Computed values

* C2Os3Re2Ti (#187): PBEsol cell volume (8 atoms) 96.16 Å³